Calculated properties

With r2SCAN+U, we obtain for AgMnIO6 [No. 146] a cell volume (hexagonal axes, Z = 3) of 365.6 Å³.
With PET-MAD-S 1.6 (machine-learned potential), we obtain for Ti3Pb [Cmcm] a cell volume of 299.1 Å³ and a number of atoms in the cell of 16.